monoclinic potassium erbium tungstate (KErW2O8) / DFT-r2SCAN / molar heat capacity at constant volume at 50 K: 44 J/(mol K) / molar heat capacity at constant volume at 100 K: 107 J/(mol K) / molar heat capacity at constant volume at 200 K: 184 J/(mol K) / molar heat capacity at constant volume at 298 K: 226 J/(mol K) / molar heat capacity at constant volume at 600 K: 274 J/(mol K) / molar heat capacity at constant volume at 1000 K: 289 J/(mol K)
cubic Fe₃Ge [Pm3̄m] / DFT-r2SCAN / molar heat capacity at constant volume at 50 K: 16.0 J/(mol K) / molar heat capacity at constant volume at 100 K: 53.2 J/(mol K) / molar heat capacity at constant volume at 200 K: 83.6 J/(mol K) / molar heat capacity at constant volume at 298 K: 92.0 J/(mol K) / molar heat capacity at constant volume at 600 K: 97.6 J/(mol K) / molar heat capacity at constant volume at 1000 K: 99.2 J/(mol K)
tetragonal ordered Mg₀.₅Cd₀.₅S [I4₁/amd] / DFT-r2SCAN / molar heat capacity at constant volume at 50 K: 12.6 J/(mol K) / molar heat capacity at constant volume at 100 K: 29.6 J/(mol K) / molar heat capacity at constant volume at 200 K: 42.8 J/(mol K) / molar heat capacity at constant volume at 298 K: 46.4 J/(mol K) / molar heat capacity at constant volume at 600 K: 49.0 J/(mol K) / molar heat capacity at constant volume at 1000 K: 49.6 J/(mol K)
triclinic InPO₄·H₂O [P1̄] / DFT-r2SCAN / molar heat capacity at constant volume at 50 K: 20.7 J/(mol K) / molar heat capacity at constant volume at 100 K: 54.0 J/(mol K) / molar heat capacity at constant volume at 200 K: 100.8 J/(mol K) / molar heat capacity at constant volume at 298 K: 131.4 J/(mol K) / molar heat capacity at constant volume at 600 K: 176.4 J/(mol K) / molar heat capacity at constant volume at 1000 K: 197.1 J/(mol K)